Compound; Symmetry; System; Functional; Remark; Result; expt.
rhombohedral AlF3(10-14) covered by cubic YbPd(110); -; -; r2SCAN+rVV10; -; "shortest nearest-neighbor distance across the interface 2.25 angstrom; interface dipole Δ -3.53 eV"; -
ZnIn2F4; I4/mmm, tetragonal; -; DFT (r2SCAN); -; r2SCAN gap without SOC 2.86 eV; -
CaB9N; R-3m, rhombohedral; -; hybrid DFT (HSE06); -; "theoretical minimum direct band gap 1.45 eV; theoretical E_gap with SO coupling 1.45 eV"; -
ScBiO4; Cmmm; -; DFT (LDA); -; theoretical E_gap 0.23 eV; -
rhombohedral CaCO3(10-14) covered by orthorhombic GeF2(100); -; -; r2SCAN+rVV10; -; "ideal work of separation 0.55 J m-2; shortest nearest-neighbor distance across the interface 2.02 angstrom; interface dipole Δ 0.07 eV"; -
dysprosium trichloride (DyCl3); Cmcm, orthorhombic; holes in the valence band; r2SCAN + spin-orbit coupling; -; "S (900 K, doping 1e+18 cm⁻³) 730 uV/K; S (900 K, doping 1e+19 cm⁻³) 532 uV/K; S (900 K, doping 1e+20 cm⁻³) 336 uV/K; S (900 K, doping 1e+21 cm⁻³) 157 uV/K"; -
zinc tungsten oxide (ZnWO4); P2/c, monoclinic; -; PBE+D3; of the electrons alone, at long wavelengths; "RI 2.30; birefringence Δn 0.169"; refractive index 2.2
HfCoB4; Pbam, orthorhombic; -; DFT (r2SCAN); -; "avg. Bader vol. (Hf) 11.1 Å³; avg. Bader vol. (Co) 9.1 Å³; avg. Bader vol. (B) 7.8 Å³"; -
Y4NCl5; C2/m, monoclinic; -; DFT (r2SCAN); -; first peak position above the first inflection point 0.5 eV; -
glaserite-type K3YV2O8; -; holes in the valence band; r2SCAN + spin-orbit coupling; -; "S (300 K, doping 1e+18 cm⁻³) 769 uV/K; S (300 K, doping 1e+19 cm⁻³) 570 uV/K; S (300 K, doping 1e+20 cm⁻³) 372 uV/K; S (300 K, doping 1e+21 cm⁻³) 176 uV/K"; -
Sr2PtZn6; P-3m1; -; DFT (r2SCAN); -; "reflectivity (450 nm) 66 %; reflectivity (550 nm) 70 %; reflectivity (633 nm) 70 %; reflectivity (650 nm) 71 %"; -
Nb2Co2GaSb; I-42d, tetragonal; -; HSE06 + spin-orbit coupling; -; "600 K intrinsic carrier concentration 9e+14 cm^-3; 900 K intrinsic carrier concentration 1.2e+17 cm^-3"; -
CsUO3Cl; P2_1/m, monoclinic; -; DFT (r2SCAN); -; "Cs RMS displacement per axis at 0 K 0.049 angstrom; U RMS displacement per axis at 0 K 0.031 angstrom; O RMS displacement per axis at 0 K 0.068 angstrom; Cl RMS displacement per axis at 0 K 0.064 angstrom"; -
CuNi9O10; P-1, triclinic; 300 K; r2SCAN+U; -; "lattice contribution to the thermal conductivity along a within one grain of size 100 nm 8.9 W/(m·K); grain-interior phonon thermal conductivity parallel to b at 100 nm grain size 8.1 W/(m·K); lattice thermal conductivity κL of an individual 100 nm crystallite along the c axis 7.8 W/(m·K)"; -
K2NiF4-type Ca2SiO4; I4/mmm; Hf substituting for Ca, 1 in 10; hybrid DFT (HSE06); -; "unit-cell edge length a 3.568 angstrom; c 11.63 angstrom; average nearest-neighbor distance at the 9-coordinate dopant site 2.497 angstrom; change in cell volume per atom 0.173 %"; -
AuCuIn2Te4; Fmm2, orthorhombic; -; r2SCAN+D3(BJ); -; theoretical E_gap 0.00 eV; -
Na2Ga2GeS6; Fdd2, orthorhombic; holes in the valence band; HSE06 + spin-orbit coupling; -; "S (900 K, doping 1e+18 cm⁻³) 780 uV/K; S (900 K, doping 1e+19 cm⁻³) 582 uV/K; S (900 K, doping 1e+20 cm⁻³) 385 uV/K; S (900 K, doping 1e+21 cm⁻³) 199 uV/K"; -
Sc6AlN7; Immm; -; MACE-MPA-0 (machine-learned potential); without LO-TO splitting; highest Γ-point phonon frequency 658 cm-1; -
CuNi2Te3; P2_1/m, monoclinic; -; r2SCAN+rVV10; -; "ε2 at 0.5 eV excluding the intraband (Drude) term 67; ε2 at 0.75 eV excluding the intraband (Drude) term 40; ε2 at 1 eV excluding the intraband (Drude) term 34; ε2 at 1.25 eV excluding the intraband (Drude) term 25; ε2 at 1.5 eV excluding the intraband (Drude) term 19; ε2 at 2 eV excluding the intraband (Drude) term 9.7"; -
CaPdAu2; P4/mmm, tetragonal; -; DFT (r2SCAN); -; "volume-normalised absorption cross-section of a small spherical particle in water over 400–700 nm 24 μm²/μm³; volume-normalised absorption cross-section of a small spherical particle in water over 700–1350 nm 4.0 μm²/μm³"; -
Ca3RuO6; P2_1/c, monoclinic; 300 K; DFT (r2SCAN); -; "lattice thermal conductivity (kL) 3.0 W/(m·K); phonon thermal conductivity of the isotopically pure crystal 3.0 W/(m·K); lattice contribution to the thermal conductivity with 100 nm grains 2.4 W/(m·K); lattice thermal diffusivity 1.1 mm²/s; CV/V 2.63 MJ/(m³ K); heat-capacity-weighted anharmonic phonon linewidth as a percentage of frequency 3.3"; -
Mn4SiO7; P63; at 600 K; r2SCAN+U; -; "frequency at 50% cumulative lattice thermal conductivity for 100 nm grains 81 cm-1; frequency at 90% cumulative lattice thermal conductivity for 100 nm grains 298 cm-1"; -
CuPdO2; I4122; temperature: 300; Boltzmann equation in r2SCAN+U; -; "average frequency-normalised phonon broadening at room temperature from r2SCAN+U Boltzmann transport calculations 0.50 %; relative contribution of phonon coherences to the lattice thermal conductivity at room temperature (BTE, r2SCAN+U) 0.00 %"; -
AuPa(PO4)2; C2/m, monoclinic; -; hybrid DFT (HSE06); -; theoretical E_gap 3.02 eV; -
monoclinic Y2MoO6; -; holes in the valence band; HSE06 + spin-orbit coupling; -; "S (300 K, doping 1e+18 cm⁻³) 655 uV/K; S (300 K, doping 1e+19 cm⁻³) 456 uV/K; S (300 K, doping 1e+20 cm⁻³) 255 uV/K; S (300 K, doping 1e+21 cm⁻³) 38 uV/K"; -
SrHfGeO5; C2/c, monoclinic; n-type carriers; r2SCAN + spin-orbit coupling; -; "S (900 K, doping 1e+18 cm⁻³) -537 uV/K; S (900 K, doping 1e+19 cm⁻³) -341 uV/K; S (900 K, doping 1e+20 cm⁻³) -159 uV/K"; -
ZnPu2F8; C2/m, monoclinic; -; hybrid DFT (HSE06); -; theoretical E_gap 3.72 eV; -
AZTS (Ag2ZnSnS4); I-42m, tetragonal; -; DFT (r2SCAN); -; "dω_max/dP 6.8 cm-1/GPa; −∂ln ν/∂ln V for the topmost phonon mode 1.24; min. Grüneisen γ (modes ≥ 50 cm-1) -0.5; volumetric elastic modulus 62 GPa"; -
AgCu2SnTe4; I-42m; -; r2SCAN+rVV10; -; "Sn 5p orbital occupancy per atom 2.2; Te 5s orbital occupancy per atom 1.8; occupied Te 5s band centre relative to EF -11.43 eV; Te 5p orbital occupancy per atom 4.5; occupied Te 5p band centre relative to EF -2.90 eV"; -
Ag2CdSnSSe3; Cm; -; PET-OMAD-S (machine-learned potential); -; "VRH shear modulus G 14.24 GPa; modulus of elasticity (Hill average) 39.18 GPa; Poisson's ratio νH in the Hill approximation 0.376; polycrystalline longitudinal sound velocity 3.561 km s⁻¹; speed of sound (shear waves, polycrystal) 1.586 km s⁻¹; Debye temperature from elastic wave velocities 179.3 K"; -
R-3m Ti8C5(01-12) on Fm-3m TiN(100); -; -; r2SCAN+rVV10; -; shortest nearest-neighbor distance across the interface 2.06 angstrom; -
Ba2CaAlSi2; Ibam; -; DFT (r2SCAN); -; "μ_0M_s 0.053 T; spin polarisation P(EF) 62 %"; -